{"formula": "FeO", "sg": "Immm", "case": "start: HSE06", "xc": "G₀W₀@HSE06", "band gap by G0W0 from HSE06 [eV]": 2.12, "least direct gap within one spin by G0W0 from HSE06 [eV]": 2.67, "splitting of the conduction edge between the spins by G0W0 from HSE06 [eV]": 0.00, "splitting of the valence edge between the spins by G0W0 from HSE06 [eV]": 0.00}